According to Stillinger-Weber (force field), trigonal Cd₄HgZnS₆ in No. 156 (remark: without LO-TO splitting) has a highest zone-center phonon of 441 cm⁻¹.

Measurements on LaB6 (Pm-3m) find a = 4.156 Å (cubic hexaboride). According to r2SCAN, LaB6 in Pm-3m has a lattice constant a of 4.153 Å.